Calculated properties

Calculations on a Co-on-Cd substitution in tetragonal cadmium beryllium telluride CdBeTe2 [I-42d, no. 122] with r²SCAN+rVV10 with HSE06 band edges yield a zero-phonon line energy E_ZPL for capture of a hole by the defect with charge -1 of 1.49 eV, an E_rel (h⁺ capture at q = -1) of 0.17 eV, a mean phonon energy ħω for hole capture at q = -1 of 30 meV, a S (Huang–Rhys, lower bound) for h⁺ capture at q = -1 of 5.7, a classical hole capture barrier from the configuration coordinate diagram (initial charge -1) of 2.52 eV and a vertical emission energy for radiative hole capture by the -1 state of 1.32 eV.
With optB86b-vdW, we obtain for rhombohedral InGa2BAs4 [R3m, no. 160] (-1.6% (0001) biaxial strain) a N(E) within ~0.2 eV of E_F of 0.035 states/eV per atom.
With r²SCAN, we obtain for rhombohedral Hg2Zn3SSe4 [R3m, no. 160] (+3.6% biaxial strain in (11-20), no Poisson relaxation) a nearest-neighbor distance averaged over all atoms of 2.532 angstrom, a minimum distance from S to its nearest neighbors of 2.372 angstrom and a longest S–neighbour distance in the first coordination sphere of 2.609 angstrom.
With r²SCAN, we obtain for orthorhombic tantalum cobalt boride Ta3CoB4 [Pnma, no. 62] a max. atomic moment of 1.18 μ_B, a net magnetization of 0.00 T, a magnitude of the spin polarization at the Fermi level of 0.00 % and a magnetic energy difference ΔE = E_other − E_FM (lowest-energy other order) of -4 meV per magnetic atom.
With r²SCAN+rVV10, we obtain for Pt (001) in contact with OsO2 (110) a work of separation of 2.18 J m⁻², a work of adhesion (lesser of the work of separation and twice the metal surface energy) of 2.18 J m⁻², a Young–Dupré contact angle of 97 deg and an interface spacing of 1.58 angstrom.
Calculations on a TiPtSn (110)/ZnTe (110) heterostructure with r²SCAN+rVV10 with HSE06 band edges yield a VBM of TiPtSn relative to ZnTe of 0.909 eV and a CBM of TiPtSn relative to ZnTe of 0.0812 eV.
Calculations on alpha-Na2S2 [P-62m] with r²SCAN yield an electron–LO-phonon coupling constant α_e of 2.44, an electron polaron binding energy E_p of 78 meV, a polaronic electron mass of 0.89 m₀, a hole Fröhlich parameter α_h of 3.30, an E_bind of the hole polaron of 104 meV and a polaronic hole mass of 3.0 m₀.
Calculations on HfZr2Sn4Sb2 [C2] with r²SCAN yield a real part of the dielectric function at 633 nm of 2.9 and an imaginary part of the dielectric constant at a wavelength of 633 nm of 31.
With r²SCAN, we obtain for cubic radium zirconium oxide RaZrO3 [Pm-3m, no. 221] an E_hull of 0.0 meV atom⁻¹, an E_coh per atom of 6.65 eV/atom, a crystal density of 7.93 g/cm^3 and a formation energy per atom including spin-orbit coupling of -3.518 eV/atom.
With r²SCAN, we obtain for cubic Hf-Fe compound HfFe5 [F-43m, no. 216] (+2% (001) biaxial strain) a N(E) within ~0.2 eV of E_F of 0.365 states/eV per atom, a spin polarisation of the electronic states near the Fermi level of -21.30 %, a maximum atom-resolved spin moment of 3.073 μ_B, a m_L (most magnetic element) of 0.044 μ_B, an E_strain of 9.401 meV atom⁻¹ and an average of the two in-plane principal stresses (tension taken as positive) of 5.419 GPa.
Calculations on KCmSiS4 [P21] with r²SCAN+rVV10 yield an average volume per atom of 25 A^3/atom.
Calculations on VMn2Co5 [I4/mmm] with r²SCAN with spin–orbit coupling yield a MAE per unit volume of -0.39 MJ/m³, a magnetocrystalline anisotropy energy of -0.033 meV per magnetic atom and a spin contribution to the magnetization of 1.87 T.
With r²SCAN+rVV10, we obtain for a RbCaF3 (100)/Si (100) junction, fit 2 a shortest distance across the interface of 1.76 angstrom and an interfacial dipole of -2.28 eV.
With r²SCAN, we obtain for orthorhombic Hf-Cu-Al compound HfCuAl2 [Cmcm, no. 63] a reflectance at 450 nm of 48 %, a reflectance at 550 nm of 46 %, a reflectance at 633 nm of 52 % and a reflectance at 650 nm of 53 %.
Calculations on hexagonal iron(II) sulfide (FeS) [P63/mmc, no. 194] with HSE06 (remark: doubtful) yield a calculated E_gap of 1.1 eV. In the lab, FeS (phase not stated) shows a band gap of 0.1 eV.
With HSE06, we obtain for monoclinic RuO(PO4) [C2/c, no. 15] a calculated smallest direct gap of 1.81 eV.
Calculations on Mo (110) in contact with LaGaO3 (120) with r²SCAN+rVV10 (remark: the interface didn't stay intact) yield an interface spacing of 1.27 angstrom.
Calculations on a (11-20)-oriented hexagonal magnesium platinum gallium germanide Mg4Pt2GaGe surface [P-6m2, no. 187] (t_film = 4.4 Å) with HSE06 yield a N(E) within ~0.2 eV of E_F of 0.457 states/eV per atom.
Calculations on triclinic C11H11ClN2O2S [P-1, no. 2] with r²SCAN+rVV10 yield an elastic modulus c44 of 5.7 GPa, an elastic modulus c55 of 2.6 GPa, an elastic modulus c66 of 8.8 GPa, an elastic modulus c14 of -1.8 GPa, an elastic modulus c15 of -1.5 GPa and an elastic modulus c16 of 1.1 GPa.
Calculations on a-Pb0.5Te0.5O1.5 with r²SCAN+rVV10 (remark: a learned potential made the glass) yield a harmonic specific heat at 100 K of 0.158 J g⁻¹ K⁻¹, a harmonic specific heat at 150 K of 0.201 J g⁻¹ K⁻¹, a harmonic specific heat at 200 K of 0.231 J g⁻¹ K⁻¹, a harmonic specific heat at 250 K of 0.253 J g⁻¹ K⁻¹, a harmonic specific heat at 300 K of 0.269 J g⁻¹ K⁻¹ and a harmonic specific heat at 400 K of 0.289 J g⁻¹ K⁻¹.
Calculations on a (10-10)-oriented rhombohedral Sc-Ir-Cu-Zn compound Sc4IrCu2Zn surface [R-3m, no. 166] (t_film = 6.6 Å) with PBEsol yield a N(E) within ~0.2 eV of E_F of 0.778 states/eV per atom.
With an optimally tuned hybrid (PBE-based), we obtain for rhombohedral gallium niobium fluoride GaNbF6 [R-3, no. 148] a tuned percentage of short-range HF exchange of 57.4 % and a spatial spread of the Wannier orbital on which the hybrid functional is tuned of 4.29 Å².
With r²SCAN with spin–orbit coupling, we obtain for trigonal magnesium cadmium selenide MgCdSe2 [P3m1, no. 156] a r2SCAN gap with SOC of 1.84 eV.
Calculations on Ca2YRuO6 [Pc] with HSE06 yield a calculated E_gap of 2.9 eV.